GeSi3C3Sn in P3m1 / M06-SX / calculated bandgap: 0.00 eV
magnesium oxide in F-43m / DFT (r2SCAN) / calculated bandgap: 4.33 eV [experimental value: MgO (phase not stated): band gap = 7.8 eV (bulk value, approximate)]